Calculated properties

Within WC, half-Heusler TiIrAs is found to have a unit-cell volume (Z = 4) of 204.0 Å³ and a volume per atom of 17.00 Å³.
Ba3Bi4 (Cmcm) was studied in r2SCAN+rVV10, where its unit-cell volume (28 atoms) equals 1099 Å³.
Within DFT (r2SCAN), La4LuSc3O12 (P-1) is found to have a unit-cell volume (Z = 1) of 274.3 Å³.
Sc16O15 (R-3m) was studied in r2SCAN+rVV10, where its unit-cell volume (hexagonal axes) equals 1049 Å³ and its number of formula units Z equals 3.
Within r2SCAN+rVV10, Pt2In2Te5 (P3m1) is found to have a unit-cell volume (72 atoms) of 1903 Å³ and a volume per atom of 26.43 Å³.
KFeO2 (potassium monoferrite) (Pbca) was studied in revPBE+D3, where its unit-cell volume (64 atoms) equals 1003 Å³.
TiWN2 (P-6m2) was studied in DFT (PBE), where its unit-cell volume (Z = 1) equals 39.54 Å³.
BC8 carbon was studied in DFT (r2SCAN), where its unit-cell volume equals 89.41 Å³, its number of atoms in the cell equals 16 and its volume per atom equals 5.588 Å³.
TaSbO5 (Pmmm) was studied in MACE-MPA-0+D3(BJ) (machine-learned potential), where its unit-cell volume equals 197.3 Å³, its number of formula units Z equals 2 and its volume per atom equals 14.09 Å³.
Within DFT (LDA), BaMgCd (P-6m2) (remark: doubtful: it relaxed to a cell whose proportions differ from the given one's by over 8%) is found to have a unit-cell volume of 90.07 Å³ and a number of formula units Z of 1.
Cd3ZnSe4 (P-43m) was studied in PBEsol+D3(BJ), where its unit-cell volume equals 205.5 Å³, its number of formula units Z equals 1 and its volume per atom equals 25.69 Å³.
α-niobium(IV) oxide was studied in r2SCANh, where its unit-cell volume equals 1120 Å³ and its number of formula units Z equals 32.
Within DFT (PBEsol), La4FeCuCo2Ge8 (Cm) is found to have a unit-cell volume of 605.0 Å³ and a number of formula units Z of 2.
Within DFT (r2SCAN), Ti8C3ON3 (R-3m) is found to have a unit-cell volume (hexagonal axes) of 465.3 Å³, a number of formula units Z of 3 and a volume per atom of 10.34 Å³.
Within DFT (r2SCAN), Ti7Sn3O20 (Cmmm) is found to have a unit-cell volume of 654.6 Å³, a number of formula units Z of 2 and a volume per atom of 10.91 Å³.
KZnAs (F-43m) was studied in SevenNet-l3i5 (machine-learned potential), where its unit-cell volume equals 330.6 Å³ and its number of formula units Z equals 4.